CaAuGa [#62], single Au ↔ Ga site swap, charge: 0; r2SCAN; energy cost of swapping two nearby atoms: 0.26 eV
Ca10Al6Ge9 [R-3m], Al and Ca on each other's sites, charge: 0; r2SCAN; energy cost of swapping two nearby atoms: 1.52 eV
BiSbTe3 [#160], single Bi ↔ Sb site swap, charge: 0; r²SCAN+rVV10; energy cost of swapping two nearby atoms: -0.03 eV
Ca2MnSbO6 [#11], single Mn ↔ Sb site swap, charge: 0; r²SCAN+U; energy cost of swapping two nearby atoms: 0.38 eV
MnSiO3 [C2/c], Mn and Si on each other's sites, charge: 0; r²SCAN+U; energy cost of swapping two nearby atoms: 2.26 eV